{"compound": "orthorhombic AlAg₈Mg₂", "space_group": "Immm", "method": "DFT-r2SCAN", "imaginary part of the interband dielectric function at 0.5 eV": 81, "imaginary part of the interband dielectric function at 0.75 eV": 107, "imaginary part of the interband dielectric function at 1 eV": 59, "imaginary part of the interband dielectric function at 1.25 eV": 28, "imaginary part of the interband dielectric function at 1.5 eV": 14, "imaginary part of the interband dielectric function at 2 eV": 5.8}